rhombohedral Hg4SeS3 (space group R3m, #160) was studied in r²SCAN, where its magnetic moment per formula unit equals 0.00 μB.
Within r²SCAN, hexagonal Ir4GdB (space group P6/mmm, #191) is found to have a total spin moment of 6.94 μB per formula unit.
Co5SiB2 (space group I4/mcm) was studied in r²SCAN (remark: the magnetic order is undecided), where its magnetic moment equals 5.45 μB per formula unit.
Within GGA-PBE, trigonal Bi5Br9F6 (space group P3, #143) is found to have a total magnetization of 0.00 μB per formula unit.
Within r²SCAN, tetragonal ScSrO (space group P4/nmm, #129) (remark: the magnetic order is undecided) is found to have a magnetic moment of 0.01 μB/formula unit.
Within r²SCAN, orthorhombic Hg2PtCa (space group Cmcm, #63) is found to have a net magnetic moment of 0.00 μB/formula unit.
Lu3SeSF5 (space group R3m) was studied in r2SCAN+rVV10, where its net magnetic moment equals 0.00 μB per formula unit.
Cs4Ba3Bi(CO3)4SeF3 (space group Pmm2) was studied in rev-vdW-DF2, where its magnetic moment equals 0.00 μB per formula unit.